DFT results

Crystal	Symmetry	Case	Method	Result
RhAsS4	No. 12	-	r2SCAN+rVV10	χ (monolayer) 5.12 eV; layer thickness between outermost atomic planes 2.69 Å; bulk layer spacing d 5.63 Å; shortest distance between atoms in adjacent layers 3.55 Å
TiWP3O12	No. 161	-	r2SCAN+U shifted to the HSE06 gap	long-wavelength refractive index 1.90; high-frequency dielectric constant ε∞ 3.62; optical constant n at 589 nm 2.09; Δn(λ → ∞) 0.011; double refraction for 589 nm light 0.180; threshold energy for direct absorption of 1 per micrometer 2.05 eV
zirconium dodecaboride	No. 225	600 K	DFT (r2SCAN)	heat-carrier mean free path (median) 2.7 nm; median phonon group velocity (heat-carrying modes) 5.8 km/s; median relaxation time τ of the heat carriers 0.48 ps
NiCoTiHf	No. 216	-	DFT (r2SCAN)	closest Hf–Co contact distance 2.67 Å; closest Hf–Ni contact distance 2.67 Å; closest Ti–Co contact distance 2.67 Å